Calculations on CsTi3Bi3 [C2/m] (no spin) with r2SCAN+rVV10 yield a formation energy of -0.38 eV/atom.
Calculations on Sn₂ZnK₂Se₆ [P4/ncc] with PBE yield a formation energy of -0.73 eV/atom.
Calculations on CuIrNi [P4/nmm] with r2SCAN yield a formation energy of 0.04 eV/atom.
Calculations on MgYPd2 [P4/mmm] with PET-OMat-S (machine-learned potential) yield a formation energy of -0.79 eV/atom.